First-principles data

PET-MAD-S 1.6 (machine-learned potential) run on Li₂PtSn [F-43m, #216] (remark: without LO-TO splitting) finished: highest Γ-point phonon frequency = 390 cm⁻¹
DFT-PBEsol run on VWCN [Pm, #6] (remark: without LO-TO splitting) finished: highest Γ-point phonon frequency = 708 cm⁻¹
rVV10 run on HgCN₂ [P2₁/c, #14], under biaxial strain of -1.5% in the (010) plane (remark: without LO-TO splitting) finished: highest Γ-point phonon frequency = 2021 cm⁻¹
r2SCAN+rVV10 run on CsGdHgSe₃ [Cmcm, #63] (remark: without LO-TO splitting) finished: highest Γ-point phonon frequency = 196 cm⁻¹
hybrid DFT (HSE06) run on BaMn₂Al₂ [I4/mmm, #139] (remark: without LO-TO splitting) finished: highest Γ-point phonon frequency = 260 cm⁻¹
DFT-PBEsol run on LaAgIn₂ [R3m, #160] (remark: without LO-TO splitting) finished: highest Γ-point phonon frequency = 140 cm⁻¹
SG4 run on CaZnSe₂ [R-3m, #166] (remark: without LO-TO splitting) finished: highest Γ-point phonon frequency = 220 cm⁻¹
DFT (r2SCAN) run on AgPdRhF₆ [P4₂nm, #102] (remark: has imaginary modes; without LO-TO splitting) finished: highest Γ-point phonon frequency = 504 cm⁻¹
DFT-PBEsol run on PbCd₂S₃ [Imm2, #44], under uniaxial strain of +4.5% in the [001] direction, other dimensions fixed (remark: without LO-TO splitting) finished: highest Γ-point phonon frequency = 267 cm⁻¹
SevenNet-0 (machine-learned potential) run on Ba2ScBiO6 [R-3], +2% biaxial strain in the (0001) plane, other dimensions held (remark: without LO-TO splitting) finished: highest Γ-point phonon frequency = 596 cm⁻¹
MACE-MPA-0 (machine-learned potential) run on InGaPSb [P3m1] (remark: without LO-TO splitting) finished: highest Γ-point phonon frequency = 316 cm⁻¹
Stillinger-Weber (force field) run on Zn₆S₃Se₂Te [R3m, #160] (remark: without LO-TO splitting) finished: highest Γ-point phonon frequency = 448 cm⁻¹
PET-OMat-S (machine-learned potential) run on AuPbSb [F-43m, #216] (remark: without LO-TO splitting) finished: highest Γ-point phonon frequency = 79 cm⁻¹
r2SCAN+U run on CoInTeO₆ [P312, #149] (remark: without LO-TO splitting) finished: highest Γ-point phonon frequency = 734 cm⁻¹
DFT (r2SCAN) run on Ag2RbPS4 [I-42m] (remark: without LO-TO splitting) finished: highest Γ-point phonon frequency = 521 cm⁻¹
DFT-PBEsol run on ordered Cs₀.₇₅Rb₀.₂₅Br [Cmmm, #65], +2% [001] uniaxial strain (remark: without LO-TO splitting) finished: highest Γ-point phonon frequency = 86 cm⁻¹
HISS run on chalcopyrite CdSnP₂ [I-42d, #122], shear strain of +3% between the [110] and [001] directions (remark: without LO-TO splitting) finished: highest Γ-point phonon frequency = 370 cm⁻¹
SevenNet-l3i5 (machine-learned potential) run on Pd₆Au₂Ag [C2/m, #12] (remark: without LO-TO splitting) finished: highest Γ-point phonon frequency = 166 cm⁻¹
PET-MAD-S 1.6 (machine-learned potential) run on Y₅ZrZn₆ [Immm, #71] (remark: without LO-TO splitting) finished: highest Γ-point phonon frequency = 177 cm⁻¹
HSE12s run on HfIr [P4/mmm, #123] (remark: without LO-TO splitting) finished: highest Γ-point phonon frequency = 137 cm⁻¹
r2SCAN+U run on MgVSiO₅ [P1, #1] (remark: without LO-TO splitting) finished: highest Γ-point phonon frequency = 998 cm⁻¹
PET-OMAD-S (machine-learned potential) run on ZnInCd₃ [Cm, #8] (remark: without LO-TO splitting) finished: highest Γ-point phonon frequency = 188 cm⁻¹
DFT-PBEsol run on Co2HfGa [P4/mmm] (remark: without LO-TO splitting) finished: highest Γ-point phonon frequency = 238 cm⁻¹
DFT-PBEsol run on Li₃H₂F [P-3m1, #164] (remark: without LO-TO splitting) finished: highest Γ-point phonon frequency = 1095 cm⁻¹
DFT (r2SCAN) run on ZrCr₂SiC₄ [P3m1, #156] (remark: without LO-TO splitting) finished: highest Γ-point phonon frequency = 717 cm⁻¹
DFT (r2SCAN) run on La3YO6 [R-3] (remark: without LO-TO splitting) finished: highest Γ-point phonon frequency = 557 cm⁻¹
r2SCAN+D3(BJ) run on AsP₃O₄F₄ [P1, #1] (remark: without LO-TO splitting) finished: highest Γ-point phonon frequency = 931 cm⁻¹
DFT-PBEsol run on W₂IrCo₂Si₄ [P3m1, #156] (remark: without LO-TO splitting) finished: highest Γ-point phonon frequency = 368 cm⁻¹
DFT-PBEsol run on ScZrMn₄ [F-43m, #216] (remark: without LO-TO splitting) finished: highest Γ-point phonon frequency = 332 cm⁻¹
DFT (r2SCAN) run on InGa4N5 [I-4] (remark: without LO-TO splitting) finished: highest Γ-point phonon frequency = 664 cm⁻¹
r2SCAN+rVV10 run on BaAgScSe₃ [P2₁/m, #11] (remark: without LO-TO splitting) finished: highest Γ-point phonon frequency = 251 cm⁻¹
DFT-PBEsol run on YGaH6 [R-3m] (remark: without LO-TO splitting) finished: highest Γ-point phonon frequency = 1497 cm⁻¹